{"formula": "Ni-In-Ga compound Ni₄In₅Ga₃", "sg": "P4̄3m, #215", "xc": "PBEsol", "unit cell volume [Å³]": 211.0, "number of formula units Z": 1}
{"formula": "Pt-Pd-Ni-Ga compound PtPdNiGa", "sg": "Pmmm, #47", "xc": "MACE-MPA-0 (machine-learned potential)", "unit cell volume (Z = 1) [Å³]": 55.95}
{"formula": "La₄O₅Se", "sg": "P3̄m1, #164", "xc": "PBE", "unit cell volume [Å³]": 186.7, "number of formula units Z": 1}
{"formula": "tantalum niobium vanadium silicide (Ta₃Nb₂VSi₂)", "sg": "C2, #5", "xc": "PBE", "unit cell volume [Å³]": 530.2, "number of atoms in the cell": 32}